1. KCuAu2S2 (C2/m, no. 12): HSE theoretical Eg^dir 2.47 eV
2. spinel-type beryllium phosphorus nitride, temperature: 300, bands: hse06, carriers: electrons, doping: 19: strained cells' stresses (r²SCAN) longitudinal elastic modulus (AMSET input) 650 GPa
3. ThGeO4 (I41/a): GGA-PBEsol enthalpy of formation -2.84 eV per atom
4. PdGeO2 (R-3m), -1.2% biaxial strain in the (0001) plane: GGA-PBEsol out-of-plane strain ε⊥ for the (0001) orientation 1.111 %